First-principles data

BaGaSnH [P3m1], tin-on-gallium antisite defect, μi fixed by the host's decomposition phases by r2SCAN with HSE06 band edges (remark: further charges may be stable) → formation energy with Fermi level at valence band top (charge +1) 0.46 eV, formation energy with Fermi level at valence band top (charge -1) 1.94 eV
strontium molybdate [P2_1/c], holmium-for-strontium substitution, in the growth regime where the defect forms most readily by r2SCAN with HSE06 band edges → formation energy with Fermi level at valence band top (charge +1) -3.07 eV, formation energy with Fermi level at valence band top (charge 0) 1.70 eV, formation energy with Fermi level at valence band top (charge -1) 7.30 eV
K2Mg2AsP [P4mm], praseodymium-for-potassium substitution, 1b position, fractional coordinates 0.5, 0.5, 0.28, optimal growth conditions for forming the defect by r2SCAN+rVV10 with HSE06 band edges → formation energy with Fermi level at valence band top (charge +2) -0.97 eV, formation energy with Fermi level at valence band top (charge +1) 0.48 eV, formation energy with Fermi level at valence band top (charge 0) 2.52 eV, formation energy with Fermi level at valence band top (charge -1) 5.13 eV
O3-NaRhO2, calcium-for-sodium substitution, in the growth regime where the defect forms most readily by r2SCAN with HSE06 band edges (remark: further charges may be stable) → formation energy with Fermi level at valence band top (charge 0) 1.78 eV
WMoSe4 [Cmm2], nickel-for-tungsten substitution, in the growth regime where the defect forms most readily by r2SCAN+rVV10 with HSE06 band edges (remark: further charges may be stable) → formation energy with Fermi level at valence band top (charge +3) 2.91 eV, formation energy with Fermi level at valence band top (charge +1) 2.09 eV, formation energy with Fermi level at valence band top (charge 0) 2.50 eV, formation energy with Fermi level at valence band top (charge -1) 2.94 eV, formation energy with Fermi level at valence band top (charge -2) 4.29 eV, formation energy with Fermi level at valence band top (charge -3) 5.56 eV
Sr6ZrO8 [Fm-3m], hydrogen interstitial, in the growth regime where the defect forms most readily by r2SCAN with HSE06 band edges → formation energy with Fermi level at valence band top (charge +1) -2.04 eV, formation energy with Fermi level at valence band top (charge -1) 5.36 eV
BiIn3Te6 [P2_1/m], indium-on-bismuth antisite defect, in the growth regime where the defect forms most readily by r2SCAN+rVV10 with HSE06 band edges (remark: further charges may be stable) → formation energy with Fermi level at valence band top (charge -1) 0.61 eV, formation energy with Fermi level at valence band top (charge -2) 0.62 eV
Bi2TeO6 [P2_1/c], vacant tellurium site, μi fixed by the host's decomposition phases by r2SCAN with HSE06 band edges → formation energy with Fermi level at valence band top (charge -4) 13.47 eV, formation energy with Fermi level at valence band top (charge -6) 18.98 eV
WMoTe2Se2 [P-6m2], tungsten-on-molybdenum antisite defect, in the growth regime where the defect forms most readily by r2SCAN+rVV10 with HSE06 band edges → formation energy with Fermi level at valence band top (charge +2) 0.61 eV, formation energy with Fermi level at valence band top (charge +1) 0.31 eV, formation energy with Fermi level at valence band top (charge 0) 0.10 eV
YZnPO [R-3m], holmium-for-yttrium substitution, in the growth regime where the defect forms most readily by r2SCAN with HSE06 band edges → formation energy with Fermi level at valence band top (charge 0) 0.08 eV, formation energy with Fermi level at valence band top (charge -1) 2.07 eV, formation energy with Fermi level at valence band top (charge -2) 4.22 eV
lutetium stannate [Fd-3m], tin-on-lutetium antisite defect, in the growth regime where the defect forms most readily by r2SCAN with HSE06 band edges → formation energy with Fermi level at valence band top (charge +1) -1.37 eV, formation energy with Fermi level at valence band top (charge 0) 1.78 eV, formation energy with Fermi level at valence band top (charge -1) 4.59 eV
BaSc2Te4 [Pnma], interstitial H, in the growth that favours it most by r2SCAN+rVV10 with HSE06 band edges → formation energy with Fermi level at valence band top (charge +1) 1.38 eV, formation energy with Fermi level at valence band top (charge -1) 2.59 eV
Li4Ta3NbO12 [R3], hydrogen interstitial, in the growth regime where the defect forms most readily by r2SCAN with HSE06 band edges → formation energy with Fermi level at valence band top (charge +1) -2.56 eV, formation energy with Fermi level at valence band top (charge 0) 1.67 eV, formation energy with Fermi level at valence band top (charge -1) 6.31 eV
AgCuAl2Te4 [I-4], manganese-for-copper substitution, in the growth regime where the defect forms most readily by r2SCAN+rVV10 with HSE06 band edges → formation energy with Fermi level at valence band top (charge -1) 3.65 eV
boron nitride [F-43m], copper interstitial, in the growth regime where the defect forms most readily by r2SCAN with HSE06 band edges → formation energy with Fermi level at valence band top (charge +1) 11.03 eV, formation energy with Fermi level at valence band top (charge 0) 15.60 eV
clausthalite (lead selenide), nitrogen-for-selenium substitution, in the growth regime where the defect forms most readily by r2SCAN+rVV10 with HSE06 band edges → formation energy with Fermi level at valence band top (charge +1) 4.08 eV, formation energy with Fermi level at valence band top (charge 0) 3.32 eV, formation energy with Fermi level at valence band top (charge -1) 3.32 eV
T2-MgAl2C2, magnesium-on-aluminum antisite defect, in the growth regime where the defect forms most readily by r2SCAN with HSE06 band edges (remark: further charges may be stable) → formation energy with Fermi level at valence band top (charge 0) 1.93 eV, formation energy with Fermi level at valence band top (charge -1) 2.17 eV
pentafluorophenylsilver [Cmcm], chlorine-for-fluorine substitution, 8g position, fractional coordinates 0.24, 0.4, 0.25, growth environment where the defect forms most readily by r2SCAN+rVV10 with HSE06 band edges (remark: further charges may be stable) → formation energy with Fermi level at valence band top (charge 0) 0.44 eV, formation energy with Fermi level at valence band top (charge -2) 8.27 eV
orthorhombic indium vanadate, chlorine-for-oxygen substitution, Wyckoff position 8f (0, 0.25, 0.05), at the chemical potential limit most favorable to the defect by r2SCAN with HSE06 band edges (remark: further charges may be stable) → formation energy with Fermi level at valence band top (charge +1) -1.47 eV, formation energy with Fermi level at valence band top (charge 0) 1.60 eV
Ba3In2P4 [C2/c], chromium-for-indium substitution, in the growth regime where the defect forms most readily by r2SCAN+rVV10 with HSE06 band edges → formation energy with Fermi level at valence band top (charge -3) 5.41 eV
Ba4TiSb4 [P4_2/nmc], carbon-for-antimony substitution, in the growth regime where the defect forms most readily by r2SCAN+rVV10 with HSE06 band edges → formation energy with Fermi level at valence band top (charge +1) 5.63 eV, formation energy with Fermi level at valence band top (charge 0) 5.83 eV, formation energy with Fermi level at valence band top (charge -1) 6.08 eV
copper cadmium tin sulfide [Pmn2_1], hydrogen interstitial, in the growth regime where the defect forms most readily by r2SCAN with HSE06 band edges (remark: further charges may be stable) → formation energy with Fermi level at valence band top (charge +1) 0.81 eV, formation energy with Fermi level at valence band top (charge -1) 2.86 eV
NH4CsF2 [Pnma], vacant nitrogen site, μi fixed by the host's decomposition phases by r2SCAN with HSE06 band edges → formation energy with Fermi level at valence band top (charge +3) -9.26 eV, formation energy with Fermi level at valence band top (charge +1) -1.74 eV
BaSi6ON8 [Imm2], C on N's site, site 4d at 0 0.31 0.81, in the growth that favours it most by r2SCAN with HSE06 band edges (remark: further charges may be stable) → formation energy with Fermi level at valence band top (charge 0) 1.90 eV, formation energy with Fermi level at valence band top (charge -1) 3.71 eV
cadmium tetraphosphide [P2_1/c], vacant phosphorus site, Wyck. 4e, frac. coords 0.4 0.6 0.1, defect's lowest-energy growth limit by r2SCAN with HSE06 band edges (remark: further charges may be stable) → formation energy with Fermi level at valence band top (charge +1) 1.28 eV, formation energy with Fermi level at valence band top (charge -1) 1.47 eV
Sr2ZnSbP [P21/m], C on P's site, in the growth that favours it most by r2SCAN+rVV10 with HSE06 band edges → formation energy with Fermi level at valence band top (charge +2) 3.56 eV, formation energy with Fermi level at valence band top (charge 0) 2.58 eV, formation energy with Fermi level at valence band top (charge -1) 2.97 eV
Na4HgP2 [R-3m], sodium-on-mercury antisite defect, in the growth regime where the defect forms most readily by r2SCAN+rVV10 with HSE06 band edges (remark: further charges may be stable) → formation energy with Fermi level at valence band top (charge 0) 1.34 eV, formation energy with Fermi level at valence band top (charge -1) 2.00 eV
BTO [C222_1], aluminum-for-titanium substitution, 4a position (0.03, 0, 0), optimal growth conditions for forming this defect by r2SCAN with HSE06 band edges → formation energy with Fermi level at valence band top (charge +1) 0.78 eV, formation energy with Fermi level at valence band top (charge -1) 1.85 eV
strontium hexafluorozirconate [Cmme], vacant fluorine site, 16o position (0.19, 0.13, 0.74), in the growth limit where the defect forms most readily by r2SCAN with HSE06 band edges → formation energy with Fermi level at valence band top (charge +1) -5.96 eV, formation energy with Fermi level at valence band top (charge 0) 0.35 eV, formation energy with Fermi level at valence band top (charge -1) 8.70 eV
CdZn4Se5 [I-4m2], Cd vacancy, in the growth that favours it most by r2SCAN with HSE06 band edges → formation energy with Fermi level at valence band top (charge +2) 1.39 eV, formation energy with Fermi level at valence band top (charge +1) 2.10 eV, formation energy with Fermi level at valence band top (charge 0) 2.17 eV, formation energy with Fermi level at valence band top (charge -1) 2.22 eV, formation energy with Fermi level at valence band top (charge -2) 3.16 eV
Ga4TiO8 [C2/m], Cl on O's site, site 4i at 0.44 0 0.08, in the growth that favours it most by r2SCAN with HSE06 band edges (remark: further charges may be stable) → formation energy with Fermi level at valence band top (charge +1) -2.42 eV
B1 cadmium sulphide, indium-for-cadmium substitution, in the growth regime where the defect forms most readily by r2SCAN with HSE06 band edges (remark: Its formation energy is below zero at every Fermi level, so either the crystal takes up this defect in bulk, or a competing phase that would limit it isn't listed) → formation energy with Fermi level at valence band top (charge +1) -1.44 eV, formation energy with Fermi level at valence band top (charge 0) -0.20 eV